Calculated properties

* rhombohedral NiAl2GeO6 (No. 146): hybrid DFT (HSE06) (remark: the magnetic order is undecided) magnetic moment 2.0 μB/formula unit
* orthorhombic Li2CaSi (No. 59): DFT (r2SCAN) magnetic moment 0.00 μB/formula unit